When Sr2TeI2 (R-3m) is calculated with LDA, the elastic constant C13 is 16.01 GPa, the elastic constant C33 is 31.42 GPa, the elastic constant C44 is 11.88 GPa and the polycrystalline Poisson's ratio ν (Hill average) is 0.287.
When monoclinic ordered Mg0.25Zn0.75S (Pm) is calculated with r²SCAN, the NLO coefficient d_powder is 4.08 pm/V, the maximum second-order NLO coefficient d for co-polarized fundamental and SH waves is 6.78 pm/V and the Miller's delta is 0.067 pm/V.
We ran r²SCAN on a 2D sheet of AgP2F12 and found that its unit-cell parameter a is 5.090 angstrom, its lattice parameter b is 5.110 angstrom and its thickness between the outermost atoms is 6.686 angstrom.
When cubic Co20Mn3B6 (Fm-3m) is calculated with r²SCAN, the frequency-pressure slope of the highest phonon mode is 5.5 cm-1/GPa, the mode gamma of the highest-energy phonon is 1.93 and the bulk modulus B is 201 GPa.
When orthorhombic NiTaTi2 (Ama2) is calculated with LDA, the calculated bandgap is 0.00 eV.
When holes in SrGa2As2 (P2/m) is calculated with r2SCAN + spin-orbit coupling (remark: The undoped crystal's own electrons and holes change the coefficient by 10 μV/K or more up to 10¹⁹ per cm³ at 900 K, and the second set's often at heavier doping and lower temperature too. Those values hang on the gap, and on giving electrons and holes the same relaxation time. r2SCAN usually makes a gap too narrow. HSE06 gives these bands a gap of 0.83 eV), the peak relaxation-time-normalized power factor at 300 K is 4.1 ×10¹⁰ W/(m K² s), the peak relaxation-time-normalized power factor at 600 K is 9.0 ×10¹⁰ W/(m K² s) and the peak relaxation-time-normalized power factor at 900 K is 13 ×10¹⁰ W/(m K² s).
We ran r2SCAN+U on trigonal MnGeTeO6 (P312) and found that its average spin moment m_s per Mn site including the moments it induces is 5 Bohr magnetons.
We ran vdW-DF-C09 on MoTlOCl4 (C2) (-1.5% biaxial strain in the (100) plane) and found that its magnetization M is 0.14 μB/atom.
We ran r2SCAN+rVV10 with HSE06 band edges on Pt(100)/cubic CdSe(100) (remark: this method failed a lab check: a barrier's change between two metals on one substrate) and found that its Schottky barrier height for electrons is 0.505 eV and its Schottky barrier height for holes is 0.885 eV. In experiments on Pt on CdSe, the Schottky barrier for electrons is 0.37 eV (300 K).
When rhombohedral Pd9La2Sr (R-3m) is calculated with r²SCAN, the unscreened Drude ħω_p is 2.48 eV, the minimum Drude plasma frequency over polarization directions is 1.43 eV, the position of the lowest plasmon resonance is 9.14 eV, the plasmonic quality factor −ε_1/ε_2 at 633 nm is 0.13, the solar absorptance α_s (opaque) is 44 % and the visible light transmission (VLT) through a 10 nm film is 25 %.
When tetragonal BeLi2GeS4 (I-4) is calculated with r²SCAN, the calculated bandgap is 3.17 eV.
We ran r²SCAN on monoclinic Zr2Hf3ScN6 (C2/m) and found that its spectral reflectance R(λ) at 450 nm is 71 %, its spectral reflectance R(λ) at 550 nm is 88 %, its spectral reflectance R(λ) at 633 nm is 90 % and its spectral reflectance R(λ) at 650 nm is 91 %.
When rhombohedral HfBa4O6 (R-3c) is calculated with r²SCAN, the Froehlich coupling parameter of the electron polaron is 6.07, the hole Fröhlich coupling constant is 3.97, the stabilisation energy of the hole polaron is 225 meV, the hole polaron effective mass is 4.1 mₑ and the average longitudinal optical (LO) phonon energy is 54 meV.
When orthorhombic In2ZnNi2 (Immm) is calculated with r²SCAN, the real part of the dielectric function at 633 nm is -0.47 and the ε_2 at 633 nm is 16.
We ran r²SCAN on orthorhombic MoW6Ta5 (Immm) and found that its modulus of elasticity in shear is 92.3 GPa, its E is 248 GPa, its Poisson's coefficient ν is 0.34, its density is 17.5 g/cm^3, its incompressibility K is 264 GPa and its universal elastic anisotropy index is 0.13.
We ran r²SCAN on orthorhombic Ag2SiSSe2 (Cmc2_1) and found that its enthalpy of formation is -0.36 eV/atom.
We ran r²SCAN on monoclinic NbTa3Ti (C2/m) and found that its size of the spin moment per titanium atom with spin-orbit interaction included is 0.10 Bohr magnetons and its net spin moment with SOC is 0.12 μB per formula unit.
We ran r2SCAN+rVV10 on orthorhombic InKBr4 (Pnna) and found that its minimum In–Br interatomic distance is 2.52 angstrom and its minimum K–Br interatomic distance is 3.33 angstrom.
When trigonal PtSn2SSe5 (P3m1) (at p = 4 GPa) is calculated with rev-vdW-DF2, the mean atomic volume is 22.2 A^3/atom.
We ran r²SCAN on Li8Bi2PdO10 (C2/m) and found that its formation energy relative to the convex hull is 0.0 meV atom⁻¹, its cohesive energy is 4.02 eV/atom, its density is 5.68 g/cm^3 and its ΔE_f with SOC is -1.606 eV/atom.
When BaZnZr2N4 (Cmcm) is calculated with HSE06 + spin-orbit coupling, the electrical conductivity per relaxation time σ/τ of the undoped material at 900 K is 0.00090 ×10¹⁸ per Ω m s.
We ran r2SCAN shifted to the HSE06 gap on cubic CeSr6O8 (Fm-3m) and found that its refractive index extrapolated to infinite wavelength is 1.79, its ion-clamped dielectric constant is 3.21, its real part of the complex refractive index at 589 nm is 1.82, its Abbe's number is 39, its E_onset (direct absorption, α = 1/μm) is 4.98 eV and its calculated onset–gap separation (E_onset − E_gap) is 0.38 eV.
When tetragonal AgPt2Hf (I4/mmm) is calculated with r²SCAN, the density of states at the Fermi energy including spin-orbit interaction is 0.33 per eV per atom.
We ran r2SCAN+rVV10 on bilayer V2O5 and found that its work of separation W_sep is 0.441 J/m2, its interlayer shear stiffness is 83.3 GPa/nm and its vdW gap between facing atomic planes is 0.096 angstrom.
When electrons as charge carriers in orthorhombic Lu2Ba2O5 (Ima2) is calculated with r2SCAN + spin-orbit coupling, the Seebeck coefficient S at T = 600 K and doping concentration 1e+18 cm⁻³ is -506 μV/K, the Seebeck coefficient S at T = 600 K and doping concentration 1e+19 cm⁻³ is -310 μV/K, the Seebeck coefficient S at T = 600 K and doping concentration 1e+20 cm⁻³ is -134 μV/K and the Seebeck coefficient S at T = 600 K and doping concentration 1e+21 cm⁻³ is -35 μV/K.
We ran r2SCAN+rVV10 on monoclinic ordered Ba3Sb0.5P1.5 (P2_1/m) and found that its antimony electric field gradient (V_zz) is -3.47 ×10²¹ V/m², its electric field gradient asymmetry η at the antimony nucleus is 0.38, its Sb NQCC (absolute value) is 45.6 MHz and its Sb NQR frequency ν_NQR (highest line) is 13.3 MHz.
We ran r²SCAN on CdZn2Se2Te (P3m1) and found that its mean atomic volume is 26.6 A^3/atom.
When monoclinic GdCsSeS (P2/c) (2:2 superlattice) is calculated with HSE12s, the magnetization M is 1.75 μB/atom.
We ran r2SCAN+rVV10 on tetragonal ThCl4 (I4_1/a) (temperature: 300 K) and found that its upper cut-off frequency enclosing 50% of the integrated spectral thermal conductivity κ(ω) for 100 nm grains is 34 cm-1 and its upper cut-off frequency enclosing 90% of the integrated spectral thermal conductivity κ(ω) for 100 nm grains is 101 cm-1.
We ran r²SCAN on hexagonal InZnTi (P6_3/mmc) and found that its modulus of elasticity in shear is 59.3 GPa, its E is 148 GPa, its Poisson's coefficient ν is 0.24, its density is 7.15 g/cm^3, its incompressibility K is 95.5 GPa and its universal elastic anisotropy index is 0.15.
We ran r²SCAN on YNi3Sn2 (P-62m) and found that its resistivity–mean free path product along the worst axis is 38.4 ×10⁻¹⁶ Ω m².
When the tetragonal Ga2AgSc2 (100) surface (P4/mbm) (thickness t = 10.1 Å) is calculated with vdW-DF3-opt2, the electron work function is 3.86 eV.